Calculated properties

Al2Se3TeZn (space group #1), electron transport
functional: r2SCAN + spin-orbit coupling
Seebeck coefficient at 600 K (doping 1e+18 per cm³): -445 μV/K
Seebeck coefficient at 600 K (doping 1e+19 per cm³): -258 μV/K
Seebeck coefficient at 600 K (doping 1e+20 per cm³): -124 μV/K

AcCoRuO6 (space group P312)
functional: r2SCAN+U
formation energy: -1.90 eV per atom

As2Ba3Mn2Te2 (space group #62), (110) facet
functional: r2SCAN+rVV10
surface energy: 0.62 J/m²

MnNa2Se4Y (space group #10)
functional: r²SCAN
mean Bader basin volume (Na): 9.6 Å³
mean Bader basin volume (Y): 14.7 Å³
mean Bader basin volume (Mn): 12.2 Å³
mean Bader basin volume (Se): 35.8 Å³

Cd4Se3Te (space group Pc), S substituting for Se (site 1 of 3), 1 in 12
functional: r²SCAN
substitution energy: -0.06 eV

AlCu2Sc (space group #225)
functional: r²SCAN
states at the Fermi level per eV per atom of its element (Sc 3d): 0.69
states at the Fermi level per eV per atom of its element (Cu 3d): 0.11
states at the Fermi level per eV per atom of its element (Al 3p): 0.33

Th2TlH4 (space group I4/mcm)
functional: r²SCAN
field gradient Vzz (Th): -14.2 ×10²¹ V/m²
field gradient's asymmetry (Th): 0.39
quadrupole coupling size (Th): 1066 MHz
highest NQR line (Th): 311 MHz
field gradient Vzz (Tl): 34.8 ×10²¹ V/m²
field gradient's asymmetry (Tl): 0.00

Ni4S (space group #114), (001) facet, 7.5 Å thick
functional: PBEsol+DMFT
largest lasting moment of a d shell in the paramagnet: 0.691 μB
largest instantaneous moment of a d shell: 1.035 μB
mass enhancement of the quasiparticles: 3.739

3C-CSi (space group #216), Pt_{i}, at the allowed chemical potentials that minimize its formation energy
functional: r2SCAN with HSE06 band edges
remark: further charges may be stable
formation energy with Fermi level at valence band top (charge +3): 7.94 eV
formation energy with Fermi level at valence band top (charge +2): 7.33 eV
formation energy with Fermi level at valence band top (charge +1): 8.25 eV
formation energy with Fermi level at valence band top (charge 0): 9.61 eV

CuHoS2 (space group #62), Cl_{S}, 4c site (0.3, 0.25, 0.26), most favorable growth conditions for this defect
functional: r2SCAN with HSE06 band edges
remark: further charges may be stable
formation energy with Fermi level at valence band top (charge +1): -0.45 eV
formation energy with Fermi level at valence band top (charge -1): 4.67 eV
formation energy with Fermi level at valence band top (charge -3): 10.76 eV

Sr2MgZn2 (space group Immm)
functional: r²SCAN
states at the Fermi level: 0.51 per eV per atom

Fe4Co3Si3 (space group R3m)
functional: r²SCAN
volume: 10.7 Å³ per atom

LaAuAl2 (space group Cmcm)
functional: r²SCAN
formation energy: -0.67 eV per atom

Ge3Si2C (space group Cm)
functional: LDA
density of states within about 0.4 eV of the Fermi level: 0.096 states/eV per atom

Ta4Nb4Ni3Pd (space group I4mm)
functional: r²SCAN
remark: doubtful: the k-mesh, or the interpolation on it, may be too coarse
highest zone-centre vibration of the computed cell: 245.2 cm⁻¹

BaTe (space group P63/mmc), N on Te's site
functional: r2SCAN+rVV10 with HSE06 band edges
remark: further charges may be stable
transition level above valence band (+1/-1): 1.26 eV
transition level below conduction band (+1/-1): 0.75 eV

Pd3BiSe (space group Imma)
functional: r²SCAN
plasma frequency: 4.15 eV
rms Fermi velocity: 5.05 ×10⁵ m/s
resistivity times mean free path: 15.6 ×10⁻¹⁶ Ω m²
lowest plasma frequency: 3.55 eV
highest plasma frequency: 4.72 eV
resistivity times mean free path along best axis: 13.1 ×10⁻¹⁶ Ω m²

CdCuO6Se2 (space group #14)
functional: r2SCANh
remark: in its own antiferromagnetic order
net magnetic moment: 0.00 μB per atom

Nb2VN3 (space group Cm), +1.2% uniaxial strain along [100]
functional: r²SCAN
density of states within about 0.4 eV of the Fermi level: 0.258 states/eV per atom
energy relative to the unstrained cell: 2.328 meV/atom
uniaxial stress, positive in tension: 6.446 GPa

Ga4O8PbSr (space group #44)
functional: r²SCAN
electron density of states mass: 1.6 m_e
effective density of conduction states at 300 K: 5.2e+19 per cm³
distance to the next conduction band: 1.01 eV
hole mass: 4.2 m_e
hole density of states mass: 9.2 m_e
effective density of valence states at 300 K: 7e+20 per cm³

As2SiZn (space group #160)
functional: r²SCAN
interband ε2 (3 eV): 7.5
interband ε2 (5 eV): 16

yavapaiite-type BaO8P2Ti
functional: r2SCAN+rVV10
formation energy: -3.01 eV per atom

HgMg2S3 (space group #43), electron transport
functional: HSE06 + spin-orbit coupling
Seebeck coefficient at 900 K (doping 1e+18 per cm³): -466 μV/K
Seebeck coefficient at 900 K (doping 1e+19 per cm³): -272 μV/K
Seebeck coefficient at 900 K (doping 1e+20 per cm³): -108 μV/K

C9H6N3O7Tb (space group P-1)
functional: HSE06
remark: 4f levels left out
theoretical layer band gap: 3.37 eV

Sr2FeVO6 (space group P4/mmm)
functional: r2SCAN+U
largest spin moment within a sphere: 3.80 μB

α-Fe, Al_{Fe}, 1 in every 32 substituted
functional: r²SCAN
density of states within about 0.4 eV of the Fermi level: 0.733 states/eV per atom
spin polarisation near the Fermi level: -34.45 %
net spin moment of the cell: 77.52 μB
largest spin moment on one atom: 2.597 μB

ordered Sn0.125Ge0.125Si0.75 (space group #25), shear strain of +3% between the [010] and [001] directions
functional: r²SCAN
energy relative to the unstrained cell: 4.299 meV/atom
shear stress: 2.083 GPa

hexagonal La2O3 (space group #164), Y_{La}–Zr_{La} complex
functional: HSE06
binding energy (positive if they attract) (Y_La(0) + Zr_La(+1) → Y_La–Zr_La(+1)): 0.18 eV
binding energy (positive if they attract) (Y_La(0) + Zr_La(-1) → Y_La–Zr_La(-1)): 0.22 eV

Li2CuTaS4 (space group Pc)
functional: PBEsol
formation energy: -0.96 eV per atom

AgCl4CoCs (space group #11)
functional: r2SCAN+U+rVV10
mean Bader charge (Cs): 0.88 e
mean Bader charge (Ag): 0.61 e
mean Bader charge (Co): 1.19 e
mean Bader charge (Cl): -0.67 e

alpha-Ge3N4, V_{N}, 6c site (0.0, 0.68, 0.04), in equilibrium with the host's decomposition products
functional: r2SCAN with HSE06 band edges
remark: further charges may be stable
formation energy with Fermi level at valence band top (charge +1): 0.85 eV
formation energy with Fermi level at valence band top (charge 0): 2.71 eV
formation energy with Fermi level at valence band top (charge -1): 5.10 eV
formation energy with Fermi level at valence band top (charge -2): 8.86 eV
formation energy with Fermi level at valence band top (charge -3): 13.00 eV

Ca2MgN2 (space group P21/c)
functional: r2SCAN shifted to the HSE06 gap
refractive index at 589 nm (at 27° from c): 2.36
refractive index at 589 nm (along b): 2.39
refractive index at 589 nm (at 20° from a): 2.56